First-principles data

We ran r2SCAN on tetragonal SrFe₂As₂ (space group I4/mmm) and found that its isochoric heat capacity CV at T = 50 K is 40.5 J/(mol K), its isochoric heat capacity CV at T = 100 K is 82.0 J/(mol K), its isochoric heat capacity CV at T = 200 K is 110.5 J/(mol K), its isochoric heat capacity CV at T = 298 K is 118.0 J/(mol K), its isochoric heat capacity CV at T = 600 K is 123.0 J/(mol K) and its isochoric heat capacity CV at T = 1000 K is 124.0 J/(mol K).
When tetragonal LaPd₂Bi₂ (space group P4/nmm) is calculated with r2SCAN+rVV10, the energy above the ground-state hull is 64 meV atom⁻¹, the atomization energy per atom is 4.36 eV atom⁻¹, the DOS at EF is 0.42 per eV per atom, the bare linear specific-heat coefficient γb is 4.95 mJ/(mol K²), the mass per unit volume is 10.43 g/cm3 and the energy of formation including the spin-orbit interaction is -0.670 eV atom⁻¹.
We ran PBEsol+DMFT on orthorhombic V₂W₃C₅ (space group Amm2) and found that its Sommerfeld parameter γ is 16.76 mJ/(mol K²).
We ran r2SCAN+rVV10 on grumiplucite (Bi₂HgS₄) (space group C2/m) and found that its phonon entropy at 50 K is 51.8 J/(mol K), its phonon entropy at 100 K is 114.8 J/(mol K), its phonon entropy at 200 K is 209.3 J/(mol K), its phonon entropy at 298 K is 273.0 J/(mol K), its phonon entropy at 600 K is 390.6 J/(mol K) and its phonon entropy at 1000 K is 478.8 J/(mol K).
We ran r2SCAN on tetragonal ScRhGe (space group P4/nmm) and found that its energy above the ground-state hull is 102 meV atom⁻¹, its atomization energy per atom is 5.40 eV atom⁻¹, its DOS at EF is 0.42 per eV per atom, its bare linear specific-heat coefficient γb is 3.00 mJ/(mol K²) and its mass per unit volume is 7.03 g/cm3.
We ran r2SCAN on rhombohedral CaPd(CO₃)₂ (space group R3̄) and found that its phonon entropy at 50 K is 11 J/(mol K), its phonon entropy at 100 K is 46 J/(mol K), its phonon entropy at 200 K is 118 J/(mol K), its phonon entropy at 298 K is 175 J/(mol K), its phonon entropy at 600 K is 303 J/(mol K) and its phonon entropy at 1000 K is 416 J/(mol K).
When ZrTiCr2Fe2 (space group Cm) is calculated with r2SCAN, the energy above the ground-state hull is 147 meV atom⁻¹, the atomization energy per atom is 4.43 eV atom⁻¹, the DOS at EF is 0.59 per eV per atom, the bare linear specific-heat coefficient γb is 8.34 mJ/(mol K²) and the mass per unit volume is 6.88 g/cm3.
When tetragonal CaSe₂ (space group I4/mcm) is calculated with r2SCAN, the phonon entropy at 50 K is 12.9 J/(mol K), the phonon entropy at 100 K is 40.8 J/(mol K), the phonon entropy at 200 K is 83.4 J/(mol K), the phonon entropy at 298 K is 111.3 J/(mol K), the phonon entropy at 600 K is 162.3 J/(mol K) and the phonon entropy at 1000 K is 200.4 J/(mol K).
When trigonal Rh₅PtNi₄ (space group P3m1) is calculated with PBEsol+DMFT, the Sommerfeld parameter γ is 79.13 mJ/(mol K²).
We ran PET-OMAD-S (machine-learned potential) on hexagonal NaNbSe₂ (space group P6₃/mmc) and found that its entropy (298.15 K) is 126.96 J/(mol K).
We ran r2SCAN on orthorhombic BaCu₂Zn₅ (space group Immm) and found that its energy above the ground-state hull is 98 meV atom⁻¹, its atomization energy per atom is 2.25 eV atom⁻¹, its DOS at EF is 0.49 per eV per atom, its bare linear specific-heat coefficient γb is 9.28 mJ/(mol K²) and its mass per unit volume is 6.66 g/cm3.
We ran r2SCAN on Ba3Pd8In (space group R3m) and found that its energy above the ground-state hull is 72 meV atom⁻¹, its atomization energy per atom is 4.00 eV atom⁻¹, its DOS at EF is 0.40 per eV per atom, its bare linear specific-heat coefficient γb is 11.4 mJ/(mol K²) and its mass per unit volume is 9.24 g/cm3.
When hexagonal CoMoAs₂ (space group P6₃/mmc) is calculated with PBEsol+DMFT, the Sommerfeld parameter γ is 6.356 mJ/(mol K²).
We ran r2SCAN on rhombohedral CdSnF₆ (space group R3̄) and found that its phonon entropy at 50 K is 28.0 J/(mol K), its phonon entropy at 100 K is 75.2 J/(mol K), its phonon entropy at 200 K is 158.4 J/(mol K), its phonon entropy at 298 K is 221.6 J/(mol K), its phonon entropy at 600 K is 348.8 J/(mol K) and its phonon entropy at 1000 K is 447.2 J/(mol K).
We ran r2SCAN+U on BiMn3(BO3)4 (space group C2) and found that its phonon entropy at 50 K is 18 J/(mol K), its phonon entropy at 100 K is 72 J/(mol K), its phonon entropy at 200 K is 198 J/(mol K), its phonon entropy at 298 K is 310 J/(mol K), its phonon entropy at 600 K is 572 J/(mol K) and its phonon entropy at 1000 K is 802 J/(mol K).
We ran r2SCAN on tetragonal FeRh₆Cu (space group P4/mmm) and found that its energy above the ground-state hull is 51 meV atom⁻¹, its atomization energy per atom is 5.17 eV atom⁻¹, its DOS at EF is 1.00 per eV per atom, its bare linear specific-heat coefficient γb is 18.88 mJ/(mol K²) and its mass per unit volume is 11.41 g/cm3.
When GaAl4 (space group I4/mmm) is calculated with r2SCAN, the energy above the ground-state hull is 37 meV atom⁻¹, the atomization energy per atom is 3.40 eV atom⁻¹, the DOS at EF is 0.38 per eV per atom, the bare linear specific-heat coefficient γb is 4.50 mJ/(mol K²) and the mass per unit volume is 3.65 g/cm3.
When cubic HfNb₃CN₃ (space group Pm3̄m) is calculated with PBEsol+DMFT, the Sommerfeld parameter γ is 10.104 mJ/(mol K²).
When monoclinic Ti₂₄Ta₂O₅₃ (space group C2) is calculated with a learned potential, harmonic, on a structure that the potential relaxed and DFT didn't, the first phononic band gap edge ratio from a machine-learned interatomic potential (upper/lower, 1 when there is no gap) is 1, the ZPE (MLIP) is 74.6 meV atom⁻¹ and the S_vib (298 K, MLIP) is 1304 J/(mol K).
When monoclinic Ca₆SeS₅ (space group C2/m) is calculated with r2SCAN, the phonon entropy at 50 K is 19 J/(mol K), the phonon entropy at 100 K is 92 J/(mol K), the phonon entropy at 200 K is 242 J/(mol K), the phonon entropy at 298 K is 348 J/(mol K), the phonon entropy at 600 K is 550 J/(mol K) and the phonon entropy at 1000 K is 701 J/(mol K).
When zabuyelite (Li2CO3) (space group C2/c) is calculated with r2SCAN, the phonon entropy at 50 K is 4.2 J/(mol K), the phonon entropy at 100 K is 18.6 J/(mol K), the phonon entropy at 200 K is 54.0 J/(mol K), the phonon entropy at 298 K is 85.8 J/(mol K), the phonon entropy at 600 K is 162.0 J/(mol K) and the phonon entropy at 1000 K is 229.2 J/(mol K). Experimentally, it has a standard entropy of 90.37 J/(mol K) (298.15 K).
When monoclinic MnPt₆Cu₅ (space group P2/m) is calculated with r2SCAN, the energy above the ground-state hull is 16 meV atom⁻¹, the atomization energy per atom is 5.00 eV atom⁻¹, the DOS at EF is 0.49 per eV per atom, the bare linear specific-heat coefficient γb is 13.9 mJ/(mol K²), the mass per unit volume is 15.62 g/cm3 and the energy of formation including the spin-orbit interaction is -0.254 eV atom⁻¹.
We ran r2SCAN on TaNbCo4 (space group F-43m) and found that its energy above the ground-state hull is 24 meV atom⁻¹, its atomization energy per atom is 5.64 eV atom⁻¹, its DOS at EF is 0.63 per eV per atom, its bare linear specific-heat coefficient γb is 8.88 mJ/(mol K²), its mass per unit volume is 10.93 g/cm3 and its energy of formation including the spin-orbit interaction is -0.089 eV atom⁻¹.
When RbNdW2O8 (space group C2/c) is calculated with r2SCAN, the isochoric heat capacity CV at T = 50 K is 50 J/(mol K), the isochoric heat capacity CV at T = 100 K is 112 J/(mol K), the isochoric heat capacity CV at T = 200 K is 186 J/(mol K), the isochoric heat capacity CV at T = 298 K is 227 J/(mol K), the isochoric heat capacity CV at T = 600 K is 275 J/(mol K) and the isochoric heat capacity CV at T = 1000 K is 289 J/(mol K).
When Zr–Ba–Ti–O glass (26.9 at.% Zr, 6 at.% Ba, 2.5 at.% Ti and 64.7 at.% O) is calculated with r2SCAN+rVV10 (remark: a learned potential made the glass), the phonon entropy at 300 K is 2.47 k_B per atom and the zero-point vibrational energy (ZPVE) is 65.0 meV atom⁻¹.
We ran r2SCAN on Sc5Ga5Al2 (space group C2/m) and found that its energy above the ground-state hull is 73 meV atom⁻¹, its atomization energy per atom is 4.05 eV atom⁻¹, its DOS at EF is 0.46 per eV per atom, its bare linear specific-heat coefficient γb is 13.1 mJ/(mol K²) and its mass per unit volume is 4.68 g/cm3.
We ran r2SCAN on tetragonal Cu₃CoCr₈Se₁₆ (space group P4̄m2) and found that its energy above the ground-state hull is 2 meV atom⁻¹, its atomization energy per atom is 3.73 eV atom⁻¹, its DOS at EF is 0.35 per eV per atom, its bare linear specific-heat coefficient γb is 23.2 mJ/(mol K²) and its mass per unit volume is 5.71 g/cm3.
We ran r2SCAN on tetragonal Y₃MnPd₁₂ (space group P4/mmm) and found that its energy above the ground-state hull is 15 meV atom⁻¹, its atomization energy per atom is 4.79 eV atom⁻¹, its DOS at EF is 0.56 per eV per atom, its bare linear specific-heat coefficient γb is 21.1 mJ/(mol K²) and its mass per unit volume is 9.99 g/cm3.
When monoclinic InAlCrF₆ (space group C2) is calculated with r2SCAN+U, the isochoric heat capacity CV at T = 50 K is 53.1 J/(mol K), the isochoric heat capacity CV at T = 100 K is 96.3 J/(mol K), the isochoric heat capacity CV at T = 200 K is 156.6 J/(mol K), the isochoric heat capacity CV at T = 298 K is 186.3 J/(mol K), the isochoric heat capacity CV at T = 600 K is 213.3 J/(mol K) and the isochoric heat capacity CV at T = 1000 K is 220.5 J/(mol K).
When cubic perovskite BaNbO3 (space group Pm-3m) is calculated with PBEsol+DMFT, the Sommerfeld parameter γ is 4.220 mJ/(mol K²).
When triclinic Fe₉Si₁₂B₃O₄₀NH₈ (space group P1) is calculated with harmonic phonons (r2SCAN+U+rVV10, with PBEsol+U's Born charges), the upper limit over lower limit of the lowest-frequency gap in the r2SCAN+U phonon spectrum (set to 1 without a gap) is 1.06, the E_ZPE (r²SCAN+U) is 116.8 meV atom⁻¹, the vibrational entropy at 298 K (r2SCAN+U) is 1058 J/(mol K) and the vibrational heat capacity Cv at 298 K from r2SCAN+U harmonic phonons is 1117 J/(mol K).
When Co3Ni3Pt (space group P63/m) is calculated with r2SCAN, the energy above the ground-state hull is 44 meV atom⁻¹, the atomization energy per atom is 4.86 eV atom⁻¹, the DOS at EF is 0.89 per eV per atom, the bare linear specific-heat coefficient γb is 14.63 mJ/(mol K²), the mass per unit volume is 11.36 g/cm3 and the energy of formation including the spin-orbit interaction is -0.029 eV atom⁻¹.